DFT results

- BiAs3S6 (space group P21/m), holes: HSE06 + SOC Seebeck coefficient at 900 K (doping 1e+18 per cm³) 673 μV/K, Seebeck coefficient at 900 K (doping 1e+19 per cm³) 502 μV/K, Seebeck coefficient at 900 K (doping 1e+20 per cm³) 306 μV/K, Seebeck coefficient at 900 K (doping 1e+21 per cm³) 130 μV/K
- BaPt4As6 (space group #15), p-type transport: HSE06 + SOC Seebeck coefficient at 900 K (doping 1e+18 per cm³) 89 μV/K, Seebeck coefficient at 900 K (doping 1e+19 per cm³) 417 μV/K, Seebeck coefficient at 900 K (doping 1e+20 per cm³) 260 μV/K, Seebeck coefficient at 900 K (doping 1e+21 per cm³) 95 μV/K
- chalcopyrite CdSnAs2 (space group I-42d), holes: r2SCAN + SOC (remark: The undoped crystal's own electrons and holes change the coefficient by 10 μV/K or more up to 10¹⁹ per cm³ at 300 K, up to 10¹⁹ at 600 K and up to 10²⁰ at 900 K, and the second set's often at heavier doping and lower temperature too. Those values, of which some even have their sign reversed, hang on the gap, and on giving electrons and holes the same relaxation time. r2SCAN usually makes a gap too narrow. HSE06 gives these bands a gap of 0.25 eV) Seebeck coefficient at 900 K (doping 1e+18 per cm³) -45 μV/K, Seebeck coefficient at 900 K (doping 1e+19 per cm³) 61 μV/K, Seebeck coefficient at 900 K (doping 1e+20 per cm³) 228 μV/K, Seebeck coefficient at 900 K (doping 1e+21 per cm³) 110 μV/K
- CoAsS (space group Pmn21), holes: HSE06 + SOC Seebeck coefficient at 900 K (doping 1e+18 per cm³) 392 μV/K, Seebeck coefficient at 900 K (doping 1e+19 per cm³) 381 μV/K, Seebeck coefficient at 900 K (doping 1e+20 per cm³) 197 μV/K, Seebeck coefficient at 900 K (doping 1e+21 per cm³) 58 μV/K
- wurtzite ZnS (space group #186), p-type transport: r2SCAN + SOC Seebeck coefficient at 900 K (doping 1e+20 per cm³) 336 μV/K, Seebeck coefficient at 900 K (doping 1e+21 per cm³) 157 μV/K
- BeZnSi2As4 (space group #82), p-type transport: HSE06 + SOC Seebeck coefficient at 900 K (doping 1e+18 per cm³) 645 μV/K, Seebeck coefficient at 900 K (doping 1e+19 per cm³) 448 μV/K, Seebeck coefficient at 900 K (doping 1e+20 per cm³) 260 μV/K, Seebeck coefficient at 900 K (doping 1e+21 per cm³) 115 μV/K
- InAlSb2 (space group R3m), electrons: r2SCAN + SOC (remark: The undoped crystal's own electrons and holes change the coefficient by 10 μV/K or more up to 10¹⁸ per cm³ at 900 K, and the second set's often at heavier doping and lower temperature too. Those values hang on the gap, and on giving electrons and holes the same relaxation time. r2SCAN usually makes a gap too narrow. HSE06 gives these bands a gap of 0.91 eV) Seebeck coefficient at 900 K (doping 1e+18 per cm³) -510 μV/K, Seebeck coefficient at 900 K (doping 1e+19 per cm³) -394 μV/K, Seebeck coefficient at 900 K (doping 1e+20 per cm³) -218 μV/K, Seebeck coefficient at 900 K (doping 1e+21 per cm³) -103 μV/K
- Ag2SnGeS4 (space group Pmn21), electrons: HSE06 + SOC Seebeck coefficient at 900 K (doping 1e+18 per cm³) -738 μV/K, Seebeck coefficient at 900 K (doping 1e+19 per cm³) -540 μV/K, Seebeck coefficient at 900 K (doping 1e+20 per cm³) -345 μV/K, Seebeck coefficient at 900 K (doping 1e+21 per cm³) -165 μV/K
- monoclinic RbTaO3 (space group #12), p-type transport: HSE06 + SOC (remark: The holes are so heavy that they may hop rather than move in bands, which the calculation assumes) Seebeck coefficient at 900 K (doping 1e+18 per cm³) 826 μV/K, Seebeck coefficient at 900 K (doping 1e+19 per cm³) 628 μV/K, Seebeck coefficient at 900 K (doping 1e+20 per cm³) 430 μV/K, Seebeck coefficient at 900 K (doping 1e+21 per cm³) 233 μV/K
- scheelite-type PrAsO4, p-type transport: r2SCAN + SOC (remark: The holes are so heavy that they may hop rather than move in bands, which the calculation assumes) Seebeck coefficient at 900 K (doping 1e+18 per cm³) 902 μV/K, Seebeck coefficient at 900 K (doping 1e+19 per cm³) 704 μV/K, Seebeck coefficient at 900 K (doping 1e+20 per cm³) 506 μV/K, Seebeck coefficient at 900 K (doping 1e+21 per cm³) 308 μV/K
- SrZnO2 (space group #33), p-type transport: r2SCAN + SOC (remark: The holes are so heavy that they may hop rather than move in bands, which the calculation assumes) Seebeck coefficient at 900 K (doping 1e+18 per cm³) 887 μV/K, Seebeck coefficient at 900 K (doping 1e+19 per cm³) 689 μV/K, Seebeck coefficient at 900 K (doping 1e+20 per cm³) 490 μV/K, Seebeck coefficient at 900 K (doping 1e+21 per cm³) 292 μV/K
- half-Heusler VCoSn, p-type transport: r2SCAN + SOC (remark: The undoped crystal's own electrons and holes change the coefficient by 10 μV/K or more up to 10¹⁸ per cm³ at 600 K and up to 10¹⁹ at 900 K, and the second set's often at heavier doping and lower temperature too. Those values hang on the gap, and on giving electrons and holes the same relaxation time) Seebeck coefficient at 900 K (doping 1e+18 per cm³) 42 μV/K, Seebeck coefficient at 900 K (doping 1e+19 per cm³) 405 μV/K, Seebeck coefficient at 900 K (doping 1e+20 per cm³) 503 μV/K, Seebeck coefficient at 900 K (doping 1e+21 per cm³) 313 μV/K
- BaAu2O4 (space group #88), conduction-band electrons: HSE06 + SOC (remark: The electrons are so heavy that they may hop rather than move in bands, which the calculation assumes) Seebeck coefficient at 900 K (doping 1e+18 per cm³) -807 μV/K, Seebeck coefficient at 900 K (doping 1e+19 per cm³) -608 μV/K, Seebeck coefficient at 900 K (doping 1e+20 per cm³) -410 μV/K, Seebeck coefficient at 900 K (doping 1e+21 per cm³) -211 μV/K
- Mg2Ti3O8 (space group #186), conduction-band electrons: HSE06 + SOC Seebeck coefficient at 900 K (doping 1e+18 per cm³) -838 μV/K, Seebeck coefficient at 900 K (doping 1e+19 per cm³) -640 μV/K, Seebeck coefficient at 900 K (doping 1e+20 per cm³) -441 μV/K, Seebeck coefficient at 900 K (doping 1e+21 per cm³) -243 μV/K
- Tl2CO3 (space group C2/m), holes: HSE06 + SOC Seebeck coefficient at 900 K (doping 1e+18 per cm³) 772 μV/K, Seebeck coefficient at 900 K (doping 1e+19 per cm³) 574 μV/K, Seebeck coefficient at 900 K (doping 1e+20 per cm³) 377 μV/K, Seebeck coefficient at 900 K (doping 1e+21 per cm³) 186 μV/K
- CdO (space group P63mc), electrons: HSE06 + SOC Seebeck coefficient at 900 K (doping 1e+18 per cm³) -408 μV/K, Seebeck coefficient at 900 K (doping 1e+19 per cm³) -222 μV/K, Seebeck coefficient at 900 K (doping 1e+20 per cm³) -84 μV/K
- Mg2HfO4 (space group #227), conduction-band electrons: r2SCAN + SOC Seebeck coefficient at 900 K (doping 1e+18 per cm³) -520 μV/K, Seebeck coefficient at 900 K (doping 1e+19 per cm³) -323 μV/K, Seebeck coefficient at 900 K (doping 1e+20 per cm³) -144 μV/K
- CuBC4N4 (space group #215), conduction-band electrons: HSE06 + SOC Seebeck coefficient at 900 K (doping 1e+18 per cm³) -882 μV/K, Seebeck coefficient at 900 K (doping 1e+19 per cm³) -683 μV/K, Seebeck coefficient at 900 K (doping 1e+20 per cm³) -485 μV/K, Seebeck coefficient at 900 K (doping 1e+21 per cm³) -287 μV/K
- Sr3SnSe4 (space group Pmm2), holes: HSE06 + SOC Seebeck coefficient at 900 K (doping 1e+18 per cm³) 528 μV/K, Seebeck coefficient at 900 K (doping 1e+19 per cm³) 342 μV/K, Seebeck coefficient at 900 K (doping 1e+20 per cm³) 162 μV/K
- C6H16N2O10Te2V2 (space group #2), conduction-band electrons: r2SCAN + SOC Seebeck coefficient at 900 K (doping 1e+18 per cm³) -748 μV/K, Seebeck coefficient at 900 K (doping 1e+19 per cm³) -549 μV/K, Seebeck coefficient at 900 K (doping 1e+20 per cm³) -350 μV/K, Seebeck coefficient at 900 K (doping 1e+21 per cm³) -146 μV/K
- C10H14CuIS2 (space group C2/m), electrons: r2SCAN + SOC Seebeck coefficient at 900 K (doping 1e+18 per cm³) -733 μV/K, Seebeck coefficient at 900 K (doping 1e+19 per cm³) -534 μV/K, Seebeck coefficient at 900 K (doping 1e+20 per cm³) -335 μV/K, Seebeck coefficient at 900 K (doping 1e+21 per cm³) -129 μV/K
- BaMgSnSb2 (space group #36), p-type transport: HSE06 + SOC Seebeck coefficient at 900 K (doping 1e+18 per cm³) -15 μV/K, Seebeck coefficient at 900 K (doping 1e+19 per cm³) -15 μV/K, Seebeck coefficient at 900 K (doping 1e+20 per cm³) -10 μV/K, Seebeck coefficient at 900 K (doping 1e+21 per cm³) 31 μV/K
- KClO4 (space group Pnma), electrons: r2SCAN + SOC Seebeck coefficient at 900 K (doping 1e+18 per cm³) -572 μV/K, Seebeck coefficient at 900 K (doping 1e+19 per cm³) -375 μV/K, Seebeck coefficient at 900 K (doping 1e+20 per cm³) -188 μV/K
- PtBe5 (space group #216), p-type transport: HSE06 + SOC Seebeck coefficient at 900 K (doping 1e+18 per cm³) 130 μV/K, Seebeck coefficient at 900 K (doping 1e+19 per cm³) 157 μV/K, Seebeck coefficient at 900 K (doping 1e+20 per cm³) 227 μV/K, Seebeck coefficient at 900 K (doping 1e+21 per cm³) 96 μV/K